Simulation summary

| Formula | Symmetry | Functional | Remark | Net magnetic moment [μB/formula unit] |
|---|---|---|---|---|
| NaCuMgSnS4 | Pc, monoclinic | HSE06 | - | 0.00 |
| Heusler Ni2ZrIn | Fm-3m | r2SCAN | - | 0.00 |
| Ni2Rh6Ga | C2/c, monoclinic | r2SCAN | - | 4.19 |
| ammonium bromide phase III | - | r²SCAN+rVV10 | - | 0.00 |
| ZrCoAl2 | Pnma, orthorhombic | r2SCAN | - | 0.00 |
| In3Cr4F12 | R-3m | r²SCAN+U | - | 15.00 |
| ZrTaVMoS8 | Pmm2, orthorhombic | TM | another spin order may be lower | 1.06 |
| Cr2RhCu | P4/mmm, tetragonal | EV93 | - | 0.00 |
| Ar2BiScF6 | Fm-3m | r2SCAN | - | 0.00 |
| BaPt3P | P4mm | r2SCAN | - | 0.00 |
| Er2YO4I | Cmcm, orthorhombic | PBE | 4f moments left out | 0.00 |
| VO2 | Fm-3m | vdW-DF2 | another spin order may be lower | 1.00 |
| Ho2RuIr3 | P63/mmc, hexagonal | r2SCAN | 4f moments left out | 0.00 |
| Fe3Al2Ge3 | P-1, triclinic | r2SCAN | - | 0.00 |
| BiZr4Te3 | Pmmn, orthorhombic | r²SCAN+rVV10 | - | 0.00 |
| Ba2ScVO6 | Fm-3m, cubic | r²SCAN+rVV10 | - | 0.00 |
| C10H7CuN7O | P-1 | r²SCAN+rVV10 | - | 0.00 |
| CoRh3 | P63/mmc, hexagonal | r2SCAN | - | 3.93 |
| Ba2FeTaO6 (barium iron tantalate) | P4/mmm, tetragonal | LAK | not the ground state | 4.84 |
| Ti3Ni16Ru4P6 | Cm, monoclinic | r2SCAN | - | 0.00 |
| Ni6PtSb | Fm-3m, cubic | PBEsol | - | 0.00 |
| MgBeS2 | P3m1, trigonal | r²SCAN+rVV10 | - | 0.00 |
| CuAl31Bi16P16 | C2, monoclinic | r²SCAN+rVV10 | - | 0.00 |
| TiFe6Al5 | C2/m, monoclinic | r2SCAN | - | 0.00 |
| Mn3Co6Sn2As | P-3m1, trigonal | r2SCAN | - | 16.11 |
| KY2AgTe4 | Cmcm, orthorhombic | r²SCAN+rVV10 | - | 0.00 |
| MgMnInCl5 | C2/c, monoclinic | r²SCAN+U+rVV10 | - | 0.00 |
| Sr4MoWCr2O12 | I4/mmm | LDA | not the ground state | 4.04 |
| PCl5 (phosphorus pentachloride) | P-43m, cubic | r²SCAN+D4 | - | 0.00 |
| La2PtH4O2 | Fmmm | r2SCAN | - | 0.00 |
| FeCo2Ni | P4/mmm, tetragonal | revTPSS | - | 6.55 |
| Sn8IrW7O32 | P1, triclinic | r2SCAN | the magnetic order is undecided | 1.00 |